{"formula": "NaInGe2O6", "sg": "C2/c", "case": "start: r²SCAN", "xc": "GW (G0W0 from r2SCAN)", "calculated band gap [eV]": 5.33}
{"formula": "PtIr2Mg6", "sg": "P-3m1", "xc": "r2SCAN", "average QTAIM charge of Mg [e]": 1.54, "average QTAIM charge of Ir [e]": -3.57, "average QTAIM charge of Pt [e]": -2.11}
{"formula": "VMnTlCl6", "sg": "C2", "xc": "r2SCAN+U+rVV10", "EFG tensor eigenvalue Vzz for V [×10²¹ V/m²]": 6.69, "asymmetry parameter of the electric field gradient at V": 0.76, "V quadrupolar coupling constant CQ (absolute value) [MHz]": 8.41, "highest ν_NQR(V) [MHz]": 1.69}
{"formula": "In3CuP2Te2", "sg": "P-4m2", "xc": "r2SCAN+rVV10", "distance between the nearest copper and tellurium atoms [Å]": 2.55, "distance between the nearest indium and phosphorus atoms [Å]": 2.57}
{"formula": "K2Au2SnS4", "sg": "P-1", "xc": "r2SCAN+rVV10", "hole effective mass at 9 degrees from the direction perpendicular to the bc plane [mₑ]": 0.70, "hole mass mh at 8° off the b-axis [mₑ]": 1.5, "hole eff. mass (9° from ab-plane normal) [mₑ]": 2.3}
{"formula": "CrAg2O4", "sg": "Pnma", "xc": "HSE06", "electronic dielectric constant": 5.11, "refractive index n": 2.26, "birefringence": 0.075, "reflectivity below the band gap": 0.149, "electronic polarizability αe [Å³ per formula unit]": 13.2}
{"formula": "AuLi3", "sg": "Fm-3m", "case": "(111)-oriented surface, top layer a half-occupied layer of Li, then Li and Au", "xc": "r2SCAN", "vertical relaxation of surface lithium (negative towards the centre of the slab) [Å]": -0.36}
{"formula": "La2C2O", "sg": "C2/c", "xc": "r2SCAN", "R(450 nm) [%]": 21, "R(550 nm) [%]": 35, "R(633 nm) [%]": 45, "R(650 nm) [%]": 46}